Simulation summary

crystal	space group	theory	result
MoO₆W	Amm2, no. 38	vdW-DF-cx	cell volume 199.5 Å³; number of formula units Z 2
Hg₃S₇Zn₄	I-4m2, no. 119	PBEsol+D3	cell volume 598.3 Å³; number of formula units Z 2
Cd2STe	Cm	r2SCAN meta-GGA	cell volume 198.8 Å³; number of formula units Z 2
Mo2S3Se	P3m1	PBE+D3(BJ)	cell volume 106.9 Å³; number of formula units Z 1; volume per atom 17.82 Å³
Cu5O5N	P-1	r²SCAN+U+rVV10	cell volume 486.2 Å³; number of atoms in the cell 44; volume per atom 11.05 Å³
O₂RbY	R-3m, no. 166	MACE-MPA-0 (machine-learned potential)	cell volume (hexagonal axes) 243.1 Å³; number of formula units Z 3
CsIn₂K₃O₈Sc₂	C2/m, no. 12	HSE06 hybrid DFT	cell volume (32 atoms) 476.7 Å³
Cr₃Ir₄Ni	I4/mmm, no. 139	r2SCAN meta-GGA	cell volume 212.0 Å³; number of formula units Z 2; volume per atom 13.25 Å³
TmAuSn	F-43m	r2SCAN meta-GGA	cell volume (Z = 4) 301.0 Å³
GaB2P3	P3m1	LAK	cell volume (6 atoms) 88.16 Å³; volume per atom 14.69 Å³
ordered PbS₀.₂Te₀.₈	Immm, no. 71	HSE06 hybrid DFT	cell volume (20 atoms) 658.4 Å³; volume per atom 32.92 Å³
Al₃Ni₂	I4/mmm, no. 139	PET-OMat-S (machine-learned potential)	cell volume (10 atoms) 127.7 Å³
Cr₃Ge₂Mo₃	R32, no. 155	DFT (PBEsol)	cell volume (hexagonal axes) 318.7 Å³; number of formula units Z 3
As₄Ni₅Te₂	P-3m1, no. 164	r2SCAN meta-GGA	cell volume 189.5 Å³; number of atoms in the cell 11
La₃MoO₇	Cmcm, no. 63	r²SCAN+U	cell volume (44 atoms) 663.1 Å³
PdZr₃	Cmcm, no. 63	r2SCAN meta-GGA	cell volume (16 atoms) 338.9 Å³; volume per atom 21.18 Å³
AlV	P-6m2, no. 187	MACE-MPA-0 (machine-learned potential)	cell volume (Z = 1) 29.24 Å³; volume per atom 14.62 Å³
AlNi₅	Pmmn, no. 59	r2SCAN meta-GGA	cell volume (Z = 2) 129.8 Å³
AlN₂Sc	P-4m2, no. 115	r2SCAN meta-GGA	cell volume 49.55 Å³; number of formula units Z 1
LiNaNb₂S₆	R32, no. 155	DFT (PBE)	cell volume (hexagonal axes, 30 atoms) 616.5 Å³; volume per atom 20.55 Å³
face-centered cubic gold	-	PET-OMat-S (machine-learned potential)	cell volume 71.76 Å³; number of atoms in the cell 4
B₂Ir₅NiSc₂	P4/mbm, no. 127	r2SCAN meta-GGA	cell volume (Z = 2) 263.4 Å³; volume per atom 13.17 Å³
delafossite CuTaN2	R-3m	r²SCAN+D4	cell volume (hexagonal axes, Z = 3) 147.4 Å³; volume per atom 12.28 Å³
cobalt pyrophosphate (Co₂P₂O₇)	C2/m, no. 12	DFT (PBEsol)	cell volume (22 atoms) 232.8 Å³